Simulation summary

| Formula | Space group | Method | Result |
|---|---|---|---|
| RuSnSi2As5 | P21/c | r2SCAN+rVV10 | conventional cell volume 1482 Å³; number of formula units Z 8; volume per atom 20.59 Å³ |
| Al4SbAs3 | P-43m | PBEsol+D3(BJ) | cell volume V 190.1 Å³; number of formula units Z 1 |
| Zn2TlSb2 | I4cm | r2SCAN+rVV10 | unit cell volume 515.8 Å³; number of formula units Z 4 |
| W3TaZn4Ba8O24 | Pm-3m | r2SCAN | unit cell volume (40 atoms) 538.8 Å³ |